Simulation summary

[r²SCAN] wurtzite-stannite Cu2HgSiSe4: net magnetic moment per f.u. = 0.00 μB
[r²SCAN] Rh4P3Te5 (R3): M_tot = 0.00 μB per formula unit